Computed values

Formula, Symmetry, Functional, Remark, Formation enthalpy [eV atom⁻¹], measured
La4Ga2SbP, Amm2, SCAN, -, -1.10, -
SbSe2, P-3m1, revTPSS, doubtful: it includes the strain energy of another functional's geometry, -0.19, -
Ba3Nb2O18P4, #2, r²SCAN, -, -2.92, -
rock-salt CaS, Fm-3m, GGA-PBE, -, -2.17, "formation enthalpy -482 kJ/mol, or -2.5 eV/atom (cubic)"
Ca6MnAlB6O18, #2, r²SCAN+U, -, -3.04, -
AcSr3Sb2N, #71, r²SCAN+rVV10, -, -1.30, -
BaAgAu4, F-43m, r²SCAN, -, -0.38, -
SnGaCo, #62, r²SCAN, -, -0.02, -
Al2Cd3Sr, #191, HSE06, -, -0.12, -
MnRb2H5, #123, r²SCAN, -, -0.20, -
Al2SbBi, #122, r²SCAN, -, -0.14, -
SiS, #62, optB86b-vdW, -, -0.30, -
C2H4N2Te2, #14, r²SCAN+D3(BJ), -, 0.25, -
ordered Mg0.75Zn0.25ZrBi, #107, r²SCAN, -, -0.41, -
AuAg5Mg2, #55, r²SCAN, -, -0.19, -
RuNiV6, #200, r²SCAN, -, -0.23, -
La4N2Se3, #12, r²SCAN+rVV10, -, -2.14, -
Fe5Pd6Pt, Immm, r²SCAN, -, -0.15, -
SnNb3C, #63, r²SCAN, -, -0.42, -
Pt4PdSr2Sb3, #115, r²SCAN, -, -0.79, -
Ru7U4B6, #229, r²SCAN, -, -0.31, -
SiSbAs, #55, r²SCAN, -, -0.04, -
YTiCo2, P4/mmm, r²SCAN, -, -0.20, -
C17H19NO2, #2, r²SCAN+rVV10, -, -0.12, -